compound; symmetry; method; result
K3LiCr2O8; P-3m1; r2SCAN; unit cell volume (14 atoms) 205.1 Å³
ZnAl5; P63/mmc; r2SCAN; cell volume V (Z = 2) 188.5 Å³
Ca2CdO3; Immm; r2SCAN; "unit cell volume 171.9 Å³; number of formula units Z 2"
In6P5As; Cm; PET-MAD-S 1.6 (machine-learned potential); cell volume V (Z = 2) 627.5 Å³
Hf3Ru4Ge4; Immm; vdW-DF3-opt1; "unit-cell volume 353.8 Å³; number of formula units Z 2"
ZnTlAlS3Te; P1; PBEsol; "cell volume V 172.5 Å³; number of formula units Z 1"
Mo2GaC; P-6m2; r2SCAN; "cell volume 52.24 Å³; number of formula units Z 1"
NaBaNbO4; I-4; PBE; "cell volume 256.1 Å³; number of formula units Z 2"
CdSnS3; R-3; LDA; cell volume (hexagonal axes, 30 atoms) 640.5 Å³
SnPtSe4; P2/m; PET-OMAD-S (machine-learned potential); "cell volume V 141.7 Å³; number of formula units Z 1"
Pd2GeSi; P21/m; r2SCAN; "unit-cell volume 123.8 Å³; number of formula units Z 2; volume per atom 15.47 Å³"
NiPd3In2; P-3m1; HISS; "conventional cell volume 94.69 Å³; number of formula units Z 1; volume per atom 15.78 Å³"
sulvanite Cu3TaTe4; -; PBE; "conventional cell volume 217.3 Å³; number of formula units Z 1"
Cd4SSeTe2; Cmmm; PBEsol; "unit cell volume 383.5 Å³; number of formula units Z 2"
GdH3; P63/mmc; r2SCAN; "unit cell volume 80.14 Å³; number of atoms in the cell 8"
LiSrSb; P4/nmm; PET-MAD-S 1.6 (machine-learned potential); "unit cell volume 166.4 Å³; number of formula units Z 2; volume per atom 27.74 Å³"